Computed values

r²SCAN predicts that iron aluminum germanide (Fe3AlGe) [R-3m] has a unit-cell volume (hexagonal axes) of 410.7 Å³ and a number of formula units Z of 6.
PBEsol gives omega-phase Ti a unit-cell volume of 49.41 Å³, a number of atoms in the cell of 3 and a volume per atom of 16.47 Å³.
r2SCAN+rVV10 predicts that Cs2Cd2Te3 [P212121] has a unit-cell volume (Z = 4) of 1151 Å³.
PBEsol gives layered perovskite RuSr2O4 [I4/mmm] a unit-cell volume of 186.9 Å³, a number of atoms in the cell of 14 and a volume per atom of 13.35 Å³.
r²SCAN gives MgCdSe2 [Pmc21] a unit-cell volume (8 atoms) of 220.3 Å³.
PBEsol gives intermetallic LiPd [P-6m2] a unit-cell volume (Z = 1) of 27.30 Å³.
PBE gives silver bismuth oxide (AgBiO2) [P63/mmc] a unit-cell volume (8 atoms) of 151.6 Å³.
r²SCAN gives intermetallic Ti3Zn2Ga [Cmmm] a unit-cell volume of 183.2 Å³ and a number of atoms in the cell of 12.
r²SCAN gives barium calcium yttrium oxide (BaCa2Y6O12) [P-6] a unit-cell volume (21 atoms) of 304.9 Å³.
MACE-MPA-0+D3(BJ) (machine-learned potential) gives CuAu-ordered InAgSe2 a unit-cell volume of 111.3 Å³, a number of atoms in the cell of 4 and a volume per atom of 27.83 Å³.
MACE-MPA-0 (machine-learned potential) predicts that NbCo3S4 [P-43m] (remark: not the ground state) has a unit-cell volume of 144.8 Å³, a number of atoms in the cell of 8 and a volume per atom of 18.10 Å³.
rev-vdW-DF2 gives BOBr [Pnma] a unit-cell volume (12 atoms) of 239.5 Å³ and a volume per atom of 19.96 Å³.
PET-OMat-S (machine-learned potential) predicts that uranium iron germanide (UFe2Ge2) [I4/mmm] has a unit-cell volume (Z = 2) of 156.9 Å³ and a volume per atom of 15.69 Å³.
PBEsol predicts that intermetallic Tl3GaAl4 [R-3m] has a unit-cell volume (hexagonal axes) of 517.7 Å³, a number of atoms in the cell of 24 and a volume per atom of 21.57 Å³.
BEEF-vdW gives palladium platinum silicide (PdPtSi2) [Pmc21] a unit-cell volume of 122.8 Å³, a number of formula units Z of 2 and a volume per atom of 15.35 Å³.
r²SCAN predicts that intermetallic Li2Rh [P6/mmm] has a unit-cell volume (3 atoms) of 39.72 Å³.
r2SCAN+rVV10 predicts that Sr2Sc2Sn2O [I4/mmm] has a unit-cell volume of 349.0 Å³, a number of atoms in the cell of 14 and a volume per atom of 24.93 Å³.
PBEsol predicts that titanium tin oxide (TiSnO4) [Cmmm] has a unit-cell volume (12 atoms) of 135.3 Å³ and a volume per atom of 11.27 Å³.
r²SCAN gives titanium molybdenum nitride (TiMo2N4) [Cm] a unit-cell volume (Z = 2) of 147.3 Å³ and a volume per atom of 10.52 Å³.
WC gives 3C-Ag a unit-cell volume (4 atoms) of 67.49 Å³ and a volume per atom of 16.87 Å³.
r²SCAN gives Ta2W5 [R-3m] a unit-cell volume (hexagonal axes, Z = 3) of 344.4 Å³ and a volume per atom of 16.40 Å³.
rev-vdW-DF2 predicts that CdI2-type SiS2 [P-3m1] has a unit-cell volume (Z = 1) of 54.51 Å³.
r2SCAN+rVV10 gives Si2Se [Pmmn] a unit-cell volume of 132.7 Å³ and a number of formula units Z of 2.
r²SCAN predicts that intermetallic Sr2Cu6GaAl [R-3m] has a unit-cell volume (hexagonal axes) of 572.4 Å³ and a number of atoms in the cell of 30.